[DFT-LDA] GaScYN3 (space group P3m1, #156) (remark: doubtful: it includes the strain energy of another functional's geometry): formation energy from the elements = -1.50 eV per atom
[DFT (r2SCAN)] FeNi2LiO4 (space group P4/mmm, #123): formation energy from the elements = -1.50 eV per atom
[r2SCAN+rVV10] BiScPo3 (space group C2/m, #12): formation energy from the elements = -0.60 eV per atom
[r2SCAN+rVV10] NbTaO4Cl2 (space group P21/m, #11): formation energy from the elements = -2.60 eV per atom
[r2SCANh] barium zinc oxide (space group P3121, #152): formation energy from the elements = -2.28 eV per atom
[DFT (r2SCAN)] LiCaHg2 (space group Fm-3m): formation energy from the elements = -0.45 eV per atom
[DFT (r2SCAN)] InBiAu (space group F-43m, #216): formation energy from the elements = -0.07 eV per atom
[DFT (r2SCAN)] Os2TaTb (space group Fm-3m, #225): formation energy from the elements = -0.23 eV per atom
[DFT (r2SCAN)] NdRu3Si2 (space group P6/mmm): formation energy from the elements = -0.67 eV per atom
[DFT (PBE)] β-potassium silyl (space group Pnma, #62): formation energy from the elements = -0.14 eV per atom
[DFT (r2SCAN)] V2TiO6 (space group P42/mnm, #136): formation energy from the elements = -2.83 eV per atom
[DFT (r2SCAN)] MnLi2S2 (space group I212121, #24): formation energy from the elements = -1.33 eV per atom